Simulation summary

LiBC₂O₄F₂·2H₂O (space group P2₁/c)
functional: r2SCAN+rVV10
V/N: 9.4 Å^3/atom

FeMoO₃ (space group R3̄)
functional: r2SCANh
V/N: 10.7 Å^3/atom